PdNiCl6 [R-3, #148] was studied in DFT-PBEsol (remark: not the ground state), where its lowest optical phonon at the zone centre (negative if imaginary) equals 87.79 cm⁻¹. Within DFT-r2SCAN, CaCdHgF6 [Imm2, #44] is found to have a lowest optical phonon at the zone centre (negative if imaginary) of 82.66 cm⁻¹, a mean electronic relative permittivity of 2.689 and a long-wavelength refractive index (mean over directions) of 1.640. Cd4HgSSe4 [R3m] (+1.6% biaxial strain in the (0001) plane) was studied in DFT-PBEsol, where its lowest optical phonon at the zone centre (negative if imaginary) equals 20.62 cm⁻¹. LuNi4Ga [F-43m, #216] was studied in DFT-PBEsol, where its lowest optical phonon at the zone centre (negative if imaginary) equals 90.96 cm⁻¹, its electron-phonon coupling constant λ equals 0.400 and its electrons' mean free path at 300 K equals 3.379 nm. Within DFT-PBEsol, LiAlSnS4 [I-4, #82] is found to have a lowest optical phonon at the zone centre (negative if imaginary) of 99.43 cm⁻¹. Al2Ga3BP6 [Pmm2] was studied in PET-MAD-S 1.6 (machine-learned potential), where its lowest optical phonon at the zone centre (negative if imaginary) equals 76.63 cm⁻¹. Within rVV10, CCl3F3Si [C2/m, #12] (at 1 GPa) is found to have a lowest optical phonon at the zone centre (negative if imaginary) of 20.48 cm⁻¹. Within SG4, TaNbCo3Cu [R3m, #160] (biaxially strained by +3% in the (0001) plane) is found to have a lowest optical phonon at the zone centre (negative if imaginary) of -78.16 cm⁻¹. In the lab, unstrained MgO (Fm-3m) shows an electronic permittivity of 3 (square of refractive index) and a refractive index of 1.7 (approximate). Within DFT (LDA), magnesia (MgO) (+4.5% [001]/[110] shear strain) is found to have a lowest optical phonon at the zone centre (negative if imaginary) of 410.9 cm⁻¹, a mean electronic relative permittivity of 3.102 and a long-wavelength refractive index (mean over directions) of 1.761. La2AuAg3 [Pmm2, #25] (at 4 GPa) was studied in DFT-r2SCAN, where its lowest optical phonon at the zone centre (negative if imaginary) equals 55.61 cm⁻¹. Within PET-MAD-S 1.6 (machine-learned potential), Ba6Cu2AuBi3 [Immm, #71] is found to have a lowest optical phonon at the zone centre (negative if imaginary) of 22.11 cm⁻¹. Within HSE03, Zr3C2Si [P63/mmc, #194] is found to have a lowest optical phonon at the zone centre (negative if imaginary) of 67.00 cm⁻¹. Within DFT-r2SCAN, Ru3Zn [P4/mmm, #123] (in the Co3Zn lattice) is found to have a lowest optical phonon at the zone centre (negative if imaginary) of 188.3 cm⁻¹. C40 VSi2 [P6222] was studied in PET-MAD-S 1.6 (machine-learned potential), where its lowest optical phonon at the zone centre (negative if imaginary) equals 176.9 cm⁻¹. LiScSn2O6 [R3, #146] was studied in PET-OMat-S (machine-learned potential), where its lowest optical phonon at the zone centre (negative if imaginary) equals 148.8 cm⁻¹. Within DFT (LDA), MgYNO [P4/mmm, #123] is found to have a lowest optical phonon at the zone centre (negative if imaginary) of -64.17 cm⁻¹. Within DFT-PBEsol, Mg5S4Te [I-4m2, #119] is found to have a lowest optical phonon at the zone centre (negative if imaginary) of 47.53 cm⁻¹. CaLaRu2Sn2 [P4mm, #99] (biaxially strained by +1.5% in the (001) plane) was studied in HSE12s, where its lowest optical phonon at the zone centre (negative if imaginary) equals 83.80 cm⁻¹. Within DFT (LDA), SrZnNBr [R-3m, #166] is found to have a lowest optical phonon at the zone centre (negative if imaginary) of -38.04 cm⁻¹. Within DFT-HSE06, TaVGa [Imma] (+1% biaxial strain in the (100) plane) is found to have a lowest optical phonon at the zone centre (negative if imaginary) of 106.3 cm⁻¹. In5GaSe3S3 [P3m1] was studied in rVV10, where its lowest optical phonon at the zone centre (negative if imaginary) equals 16.37 cm⁻¹. K2ZnGeCl6 [R3] (+3% biaxial strain in the (10-10) plane) was studied in B3LYP, where its lowest optical phonon at the zone centre (negative if imaginary) equals 35.26 cm⁻¹. zirconium(IV) sulfide (ZrS2) [R-3m, #166] was studied in PET-OMAD-S+D3(BJ) (machine-learned potential), where its lowest optical phonon at the zone centre (negative if imaginary) equals 27.79 cm⁻¹. Within DFT (LDA), osmium diboride (OsB2) [P63/mmc, #194] is found to have a lowest optical phonon at the zone centre (negative if imaginary) of 132.1 cm⁻¹.